Calculated properties

When ScCoSb (P-62m, #189) is calculated with DFT-r2SCAN, the E_above_hull is 149 meV/atom, the atomization energy per atom is 4.36 eV per atom, the total DOS at the Fermi energy is 0.18 per eV per atom, the band value of the electronic specific heat coefficient is 1.26 mJ/(mol K²), the crystal density is 6.97 g/cm^3 and the formation energy per atom including spin-orbit coupling is -0.596 eV per atom.
When Pd<sub>3</sub>Cu<sub>2</sub>Al (Cmmm, #65) is calculated with DFT-r2SCAN, the E_above_hull is 8 meV/atom, the atomization energy per atom is 4.44 eV per atom, the total DOS at the Fermi energy is 0.28 per eV per atom, the band value of the electronic specific heat coefficient is 3.90 mJ/(mol K²) and the crystal density is 9.76 g/cm^3.
We ran r2SCAN+rVV10 on NiS<sub>2</sub> (P2<sub>1</sub>/c, #14) and found that its E_above_hull is 109 meV/atom, its atomization energy per atom is 4.04 eV per atom, its total DOS at the Fermi energy is 0.05 per eV per atom, its band value of the electronic specific heat coefficient is 0.33 mJ/(mol K²) and its crystal density is 4.13 g/cm^3. In the lab, NiS2 (vaesite, Pa-3) shows a density of 4.47 g/cm³ (from X-ray cell).
When CaGe<sub>2</sub> (P-3m1, #164) is calculated with DFT-r2SCAN, the E_above_hull is 0.0 meV/atom, the atomization energy per atom is 3.84 eV per atom, the total DOS at the Fermi energy is 0.13 per eV per atom, the band value of the electronic specific heat coefficient is 0.90 mJ/(mol K²) and the crystal density is 4.34 g/cm^3.
We ran DFT-r2SCAN on Zr<sub>3</sub>AsN (Cmcm, #63) and found that its E_above_hull is 0.0 meV/atom, its atomization energy per atom is 6.40 eV per atom, its total DOS at the Fermi energy is 0.31 per eV per atom, its band value of the electronic specific heat coefficient is 3.65 mJ/(mol K²) and its crystal density is 7.21 g/cm^3.
When Cu2MgAsSe4 (I-42m) is calculated with DFT-r2SCAN, the E_above_hull is 86 meV/atom, the atomization energy per atom is 3.23 eV per atom, the total DOS at the Fermi energy is 0.42 per eV per atom, the band value of the electronic specific heat coefficient is 7.92 mJ/(mol K²) and the crystal density is 4.80 g/cm^3.
When Y<sub>4</sub>ZrN<sub>5</sub> (I4/m, #87) is calculated with DFT-r2SCAN, the E_above_hull is 9 meV/atom, the atomization energy per atom is 6.58 eV per atom, the total DOS at the Fermi energy is 0.15 per eV per atom, the band value of the electronic specific heat coefficient is 3.4 mJ/(mol K²) and the crystal density is 6.13 g/cm^3.
We ran r2SCAN+rVV10 on Ba3Zn2Sb4 (C2/m) and found that its E_above_hull is 97 meV/atom, its atomization energy per atom is 3.20 eV per atom, its total DOS at the Fermi energy is 0.29 per eV per atom, its band value of the electronic specific heat coefficient is 6.12 mJ/(mol K²), its crystal density is 5.98 g/cm^3 and its formation energy per atom including spin-orbit coupling is -0.842 eV per atom.
When Ca3CuIn3Ge2 (P-62m) is calculated with DFT-r2SCAN, the E_above_hull is 20 meV/atom, the atomization energy per atom is 3.35 eV per atom, the total DOS at the Fermi energy is 0.20 per eV per atom, the band value of the electronic specific heat coefficient is 4.23 mJ/(mol K²) and the crystal density is 5.43 g/cm^3.
When La<sub>3</sub>MgGa<sub>2</sub> (P-3m1, #164) is calculated with DFT-r2SCAN, the E_above_hull is 61 meV/atom, the atomization energy per atom is 3.66 eV per atom, the total DOS at the Fermi energy is 0.65 per eV per atom, the band value of the electronic specific heat coefficient is 9.18 mJ/(mol K²) and the crystal density is 5.71 g/cm^3.
When Li<sub>2</sub>Mg<sub>2</sub>PdPtSn<sub>2</sub> (P-4m2, #115) is calculated with DFT-r2SCAN, the E_above_hull is 3 meV/atom, the atomization energy per atom is 3.51 eV per atom, the total DOS at the Fermi energy is 0.27 per eV per atom, the band value of the electronic specific heat coefficient is 5.04 mJ/(mol K²), the crystal density is 7.45 g/cm^3 and the formation energy per atom including spin-orbit coupling is -0.641 eV per atom.
When RbTi5Se8 (C2/m) is calculated with DFT-r2SCAN, the E_above_hull is 0.0 meV/atom, the atomization energy per atom is 4.59 eV per atom, the total DOS at the Fermi energy is 0.40 per eV per atom, the band value of the electronic specific heat coefficient is 13.3 mJ/(mol K²) and the crystal density is 5.11 g/cm^3.